We ran HSE06 on chernovite-(Y) (YAsO4) and found that its formation energy is -2.50 eV per atom.
We ran r2SCAN on Mn2Co12P7 [P21/m] and found that its largest atomic moment is 3.91 μB, its magnetisation is 0.64 T, its size of the spin polarisation at Fermi level is 28 % and its lead of parallel spins over the best other order is 25 meV per magnetic atom.
We ran r2SCAN+rVV10 on a film of Na (110) on Hf-terminated orthorhombic perovskite-type SrHfO3 (101) and found that its spacing is 2.00 Å.
When Sc3IrO [R-3c] is calculated with r2SCAN, the plasma frequency is 2.93 eV, the rms Fermi velocity is 2.43 ×10⁵ m/s, the resistivity times mean free path is 15.3 ×10⁻¹⁶ Ω m², the lowest plasma frequency is 2.45 eV, the highest plasma frequency is 3.13 eV and the resistivity times mean free path along best axis is 13.6 ×10⁻¹⁶ Ω m².
We ran r2SCAN on rhombohedral Na4Sc3US8 [R-3m] and found that its net magnetic moment is 0.19 μB per atom.
When the (110) surface of Mg2ZnN2 [I4/mmm] is calculated with r2SCAN, the surface ionization energy is 4.46 eV.
When tetragonal Mn4RuAl5 [P4/m] is calculated with r2SCAN, the volume is 13.8 Å³ per atom.
We ran HSE06 on Sb substituting for Ge in orthorhombic GeClBr [Pmn21] (1 in every 8 substituted) (remark: doubtful) and found that its calculated widest gap near the Fermi level is 0.987 eV.